When Ag2Cu2O3 (I41/amd) is calculated with WC, the theoretical energy gap is 0.00 eV. When Ag2Cu2O3 (I41/amd) is measured, the optical gap is 2.2 eV (direct, RF sputtered film).

We ran r2SCAN on Ta2Nb4Ga3C3 (C2/c) and found that its theoretical energy gap is 0.00 eV.